Calculated properties

## Li6 Pb1 Si1 [P3m1]
DFT (PBEsol) results
formation energy: -0.22 eV per atom

## Cl1 Cu1 O1 [Pmmn]
HSE06+D3 results
formation energy: -0.28 eV per atom

## C1 Mo1 N2 Ti2 [P3m1]
WC results
remark: doubtful: it includes the strain energy of another functional's geometry
formation energy: -1.36 eV per atom

## Li1 Pd2 V1 [I4/mmm]
DFT (r2SCAN) results
formation energy: -0.26 eV per atom

## F3 Li5 O2 [P-1]
DFT (r2SCAN) results
formation energy: -2.43 eV per atom

## F6 Pb2 Sn1 [Imm2]
DFT (PBE) results
formation energy: -2.31 eV per atom

## Cr2 F1 Nb1 O5 [P1]
r2SCAN+rVV10 results
formation energy: -2.68 eV per atom

## Sc9Ni2Sb9 [P-1], no spin
DFT (r2SCAN) results
formation energy: -1.03 eV per atom

## C3 Si2 Ti1 [I-4m2]
DFT (PBEsol) results
formation energy: -0.11 eV per atom

## Hf2 S1 [P63/mmc]
r2SCAN+rVV10 results
formation energy: -1.20 eV per atom

## Cs3 O4 Sb1 [I-42m]
r2SCAN+rVV10 results
formation energy: -1.72 eV per atom

## Al2 As2 Na2 O7 [P-3m1]
r2SCAN+rVV10 results
formation energy: -2.29 eV per atom

## Ni5 Sc1 [P6/mmm]
DFT (PBE) results
formation energy: -0.29 eV per atom

## LaAu2 [Imma]
DFT (PBE) results
formation energy: -0.82 eV per atom

## Ba1 O6 Si1 Te1 [P312]
DFT (r2SCAN) results
formation energy: -2.29 eV per atom

## Ga4PAsSb2 [I-42m]
DFT (PBEsol) results
formation energy: -0.19 eV per atom

## C3 Ta2 Ti1 [Immm]
DFT (r2SCAN) results
remark: doubtful: it includes the strain energy of another functional's geometry
formation energy: -0.88 eV per atom

## ScCu2 [I4/mmm]
DFT (PBEsol) results
formation energy: -0.26 eV per atom

## In1 S1 Te1 Tl1 [R3m]
DFT (r2SCAN) results
formation energy: -0.50 eV per atom

## N3 Nb1 Ta2 [P-6]
DFT (r2SCAN) results
formation energy: -1.35 eV per atom

## LiPtAsS2 [Cmc21]
DFT (PBE) results
formation energy: -0.69 eV per atom

## In1 N3 Sc2 [I4/mmm]
DFT (PBE) results
formation energy: -1.13 eV per atom

## P2 Si1 Sr1 [I-42d]
r2SCAN+rVV10 results
formation energy: -0.84 eV per atom

## Cs2 Mo1 Se4 [I41/a]
DFT (r2SCAN) results
formation energy: -0.99 eV per atom

## Cr1 Cu1 S4 Sn1 [Imma]
DFT (PBE) results
formation energy: -0.53 eV per atom

## KMgVO4 [I-4]
DFT (r2SCAN) results
formation energy: -2.65 eV per atom

## cubic perovskite YRh3B
DFT (PBE) results
formation energy: -0.78 eV per atom

## Au1 Ni1 Pd2 [P4/mmm]
DFT (r2SCAN) results
formation energy: 0.01 eV per atom

## H2 Mo1 Ti2 [I4/mmm]
DFT (r2SCAN) results
formation energy: -0.31 eV per atom

## F1 O1 Pb1 Tl1 [Pmc21]
r2SCAN+rVV10 results
formation energy: -1.55 eV per atom

## F2 Ge1 Se1 [I-4m2]
r2SCAN+D4 results
formation energy: -1.66 eV per atom

## Au1 Lu1 Pt2 [P4/mmm]
DFT (r2SCAN) results
formation energy: -1.01 eV per atom